Computed values

ordered Na0.25Li0.75Cl (space group No. 221)
functional: PBEsol
remark: doubtful
static dielectric constant ε0: 18

AgNaSn2Te3 (space group No. 160)
functional: r²SCAN+rVV10
static dielectric constant ε0: 254